compound, symmetry, case, method, total magnetic moment in charge state +1 [Bohr magnetons], total magnetic moment in charge state 0 [Bohr magnetons], total magnetic moment in charge state -1 [Bohr magnetons]
wurtzite AlN, P63mc, Ti on Al's site, HSE06, 0, 1, 2